DFT results

With Meep, on r2SCAN, we obtain for Sr2NiTaO6 (I4/m) a wire grid polarizer contrast ratio at 365 nm of 5.5 dB and a pass-axis transmittance of the wire grid at 365 nm of 81 %.
With Meep, on r2SCAN, we obtain for SmIrSb (Pnma) a wire grid polarizer contrast ratio at 365 nm of 26.6 dB and a pass-axis transmittance of the wire grid at 365 nm of 66 %.
Calculations on Mo3N2 (P6_3/mmc) with Meep, on r2SCAN yield a wire grid polarizer contrast ratio at 365 nm of 52.8 dB and a pass-axis transmittance of the wire grid at 365 nm of 59 %.
With Meep, on r2SCAN, we obtain for TaAsP (C2/m) a wire grid polarizer contrast ratio at 365 nm of 61.8 dB and a pass-axis transmittance of the wire grid at 365 nm of 58 %.
With Meep, on r2SCAN+rVV10, we obtain for Ta2NiSe7 (C2/m) a wire grid polarizer contrast ratio at 365 nm of 20.5 dB and a pass-axis transmittance of the wire grid at 365 nm of 68 %.
With Meep, on r2SCAN, we obtain for Sc6Os6Ge3SiB2 (P-6) a wire grid polarizer contrast ratio at 365 nm of 50.2 dB and a pass-axis transmittance of the wire grid at 365 nm of 60 %.
Calculations on Tm3Fe2Ge3 (Cmcm) (gap: HSE06, wavelength: 365, period: 100, width: 30, height: 150) with Meep, on PBEsol yield a wire grid polarizer contrast ratio at 365 nm of 25.7 dB and a pass-axis transmittance of the wire grid at 365 nm of 65 %.